r2SCAN+U run on Cu2V6O15 (P-1) finished: shear modulus = 43.5 GPa, Young's modulus = 113 GPa, Poisson ratio = 0.30, density = 4.19 g/cm³, hydrostatic bulk modulus = 74.4 GPa, universal anisotropy index = 1.8
DFT (r2SCAN) run on K₃Ir₂O₆F₃ (R3̄c) finished: shear modulus = 16 GPa, Young's modulus = 42 GPa
DFT (r2SCAN) run on AgTiTeO₆ (C2/c) finished: shear modulus = 42.6 GPa, Young's modulus = 111 GPa, Poisson ratio = 0.30, density = 5.64 g/cm³, hydrostatic bulk modulus = 80.4 GPa, universal anisotropy index = 1.3
DFT (r2SCAN) run on ScZrOs2 (Fm-3m) finished: shear modulus = 99 GPa, Young's modulus = 254 GPa
r2SCAN+U run on CaBiFeO₅ (P2₁/c) finished: shear modulus = 35.9 GPa, Young's modulus = 94.7 GPa, Poisson ratio = 0.32, density = 5.21 g/cm³, hydrostatic bulk modulus = 84.6 GPa, universal anisotropy index = 0.81
r2SCAN+rVV10 run on C₆H₄Br₂ (P2₁/c) finished: shear modulus = 5.3 GPa, Young's modulus = 13.6 GPa, Poisson ratio = 0.30, density = 2.47 g/cm³, hydrostatic bulk modulus = 10.8 GPa, universal anisotropy index = 0.74
r2SCAN+rVV10 run on CsRb₂Au₃Sb₂ (R3̄m) finished: shear modulus = 10.5 GPa, Young's modulus = 27.1 GPa, Poisson ratio = 0.30, density = 7.14 g/cm³, hydrostatic bulk modulus = 21.8 GPa, universal anisotropy index = 0.84
DFT (r2SCAN) run on Ti₄N₅ (I4/m) finished: shear modulus = 168 GPa, Young's modulus = 408 GPa, Poisson ratio = 0.21, density = 4.74 g/cm³, hydrostatic bulk modulus = 232 GPa, universal anisotropy index = 0.12
DFT (r2SCAN) run on Ba₃AlO (Pm3̄m) finished: shear modulus = 17 GPa, Young's modulus = 45 GPa
r2SCAN+rVV10 run on Sn2Se3 (Cc) finished: shear modulus = 9.4 GPa, Young's modulus = 24.4 GPa, Poisson ratio = 0.29, density = 5.02 g/cm³, hydrostatic bulk modulus = 18.0 GPa, universal anisotropy index = 2.9
r2SCAN+U run on Sn₅W₈O₂₂ (P6₃/m) finished: shear modulus = 41.0 GPa, Young's modulus = 104 GPa, Poisson ratio = 0.27, density = 8.30 g/cm³, hydrostatic bulk modulus = 72.7 GPa, universal anisotropy index = 0.46
DFT (r2SCAN) run on BaYMgNbO6 (P1) finished: shear modulus = 75.8 GPa, Young's modulus = 193 GPa, Poisson ratio = 0.27, density = 5.70 g/cm³, hydrostatic bulk modulus = 139 GPa, universal anisotropy index = 0.28
DFT (r2SCAN) run on Ba₈ZnGe₂ (C2/m) finished: shear modulus = 9.7 GPa, Young's modulus = 24.0 GPa, Poisson ratio = 0.24, density = 4.58 g/cm³, hydrostatic bulk modulus = 15.1 GPa, universal anisotropy index = 0.34
DFT (r2SCAN) run on CrThS₃ (Pnma) finished: shear modulus = 39.3 GPa, Young's modulus = 101 GPa, Poisson ratio = 0.29, density = 6.07 g/cm³, hydrostatic bulk modulus = 77.5 GPa, universal anisotropy index = 0.38
DFT (r2SCAN) run on MnAlO₃(OH) (Pm) finished: shear modulus = 148 GPa, Young's modulus = 356 GPa
DFT (r2SCAN) run on FePS (P2₁/c) finished: shear modulus = 150 GPa, Young's modulus = 349 GPa